Formula; Symmetry; Case; Functional; Remark; Result
Ba2Cu2S3; C2/m; mobile electrons; r²SCAN + SOC; The undoped crystal's own electrons and holes change the coefficient by 10 μV/K or more up to 10¹⁹ per cm³ at 900 K, and the second set's often at heavier doping and lower temperature too. Those values hang on the gap, and on giving electrons and holes the same relaxation time. r2SCAN usually makes a gap too narrow. HSE06 gives these bands a gap of 1.49 eV; "thermopower S with 1e+18 carriers/cm³ at room temperature -448 uV/K; thermopower S with 1e+19 carriers/cm³ at room temperature -254 uV/K; thermopower S with 1e+20 carriers/cm³ at room temperature -94 uV/K; thermopower S with 1e+21 carriers/cm³ at room temperature -22 uV/K"
Rh6Ir2Pt; C2/m; -; r2SCAN meta-GGA; -; "plasma frequency 7.27 eV; root mean square (RMS) electron velocity on the Fermi surface 4.89 ×10⁵ m/s; electrical resistivity times electron MFP 4.90 ×10⁻¹⁶ Ω m²; min. plasma freq. 7.17 eV; plasma frequency along the direction where it is highest 7.42 eV; electrical resistivity times electron mean free path (ρ·λ) for transport along the best axis 4.73 ×10⁻¹⁶ Ω m²"
MnCr(PO4)2; P1; -; HSE06 hybrid DFT; -; "magnitude of the largest Mn magnetic moment within atomic spheres 3.28 μB; magnitude of the largest Cr magnetic moment within atomic spheres 2.50 μB"
TaMo2S3Se3; Cm; -; r²SCAN+D3(BJ); -; V/N 19.6 A^3/atom
Ba2Sr3Ca; C2/c; -; r2SCAN meta-GGA; -; V/N 58.4 A^3/atom
Mg3SiO4F2; Pnma; -; r2SCAN meta-GGA; -; "r.m.s. amplitude of vibration of oxygen parallel to the a axis at 298 K 0.075 Å; O rms displacement from equilibrium along b, ⟨u_b²⟩^(1/2), at 298 K 0.074 Å; rms thermal displacement of O atoms parallel to c at 298 K 0.068 Å; r.m.s. amplitude of vibration of fluorine parallel to the a axis at 298 K 0.081 Å; F rms displacement from equilibrium along b, ⟨u_b²⟩^(1/2), at 298 K 0.089 Å; rms thermal displacement of F atoms parallel to c at 298 K 0.087 Å"
C2H12In2N2; P21/c; -; rVV10; -; V/N 10.7 A^3/atom
Ti2CdI4; C2/m; -0.8% (001) biaxial strain; r2SCAN meta-GGA; -; V/N 35.1 A^3/atom